When Ti4In (Immm, no. 71) is calculated with DFT-r2SCAN, the electrons per atom (filled shells, Ti 3d) is 2.9, the band centre from the Fermi level (filled shells, Ti 3d) is -1.31 eV, the electrons per atom (filled shells, In 5s) is 1.2, the band centre from the Fermi level (filled shells, In 5s) is -6.28 eV, the electrons per atom (filled shells, In 5p) is 2.7 and the band centre from the Fermi level (filled shells, In 5p) is -2.78 eV. When FePdCu (P21/m, no. 11) is calculated with DFT-r2SCAN, the nearest neighbours (Cu–Cu) is 2.55 Å and the nearest neighbours (Fe–Pd) is 2.57 Å. We ran DFT-r2SCAN on Ta4Nb3(10-11) surface (R-3m, no. 166) (half a plane of Nb termination above Nb and Ta) and found that its work function is 3.82 eV. We ran r2SCAN+rVV10 on AgHg2InTe4(001) surface (I-42m, no. 121) (half a plane of Hg termination above 2 Te) and found that its tensile surface stress averaged over directions is 0.4 N/m. When BaScSn (P4/nmm, no. 129) is calculated with DFT-r2SCAN, the bulk modulus is 32 GPa. When Tl2CaIrO6 (P21/c, no. 14) is calculated with DFT-HSE06, the sizes of the largest moments within atomic spheres (Ir) is 0.53 μB. We ran r2SCAN+rVV10 on Cu2GeTe3 (Cc, no. 9) and found that its elastic constant (C11) is 102 GPa, its elastic constant (C12) is 39.1 GPa, its elastic constant (C13) is 34.5 GPa, its elastic constant (C22) is 102 GPa, its elastic constant (C23) is 34.5 GPa and its elastic constant (C33) is 103 GPa. When CdTcF6 (R-3) is calculated with DFT-r2SCAN, the mean Bader charge (Cd) is 1.58 e, the mean Bader charge (Tc) is 2.45 e and the mean Bader charge (F) is -0.67 e. We ran r2SCAN+rVV10 on C4H8Br4Si (P-421c) and found that its quadrupole coupling size (Br) is 554 MHz and its highest NQR line (Br) is 277 MHz. When ScHf2NiCu2Al3 (Amm2, no. 38) is calculated with DFT-r2SCAN, the interband ε2 (3 eV) is 13 and the interband ε2 (5 eV) is 8.8. When Ba3SiS5 (I4/mcm, no. 140) is calculated with DFT-r2SCAN, the lowest optical phonon at the zone centre (negative if imaginary) is 43.75 cm⁻¹, the mean electronic relative permittivity is 4.784, the long-wavelength refractive index (mean over directions) is 2.187 and the birefringence (extraordinary less ordinary index) is 0.016. We ran DFT-r2SCAN on CuFeS4 (P2/m, no. 10) and found that its plasma frequency is 2.41 eV, its rms Fermi velocity is 2.97 ×10⁵ m/s, its resistivity times mean free path is 27.9 ×10⁻¹⁶ Ω m², its lowest plasma frequency is 2.16 eV, its highest plasma frequency is 2.63 eV and its resistivity times mean free path along best axis is 24.7 ×10⁻¹⁶ Ω m².